DFT results

Q: What does r2SCAN give for CaNi$_{2}$In [#51]?
A: The unit cell volume is 143.4 Å³ and the number of formula units Z is 2.

Q: What does PBEsol give for MgNiAs [#216]?
A: The unit-cell volume (Z = 4) is 187.3 Å³.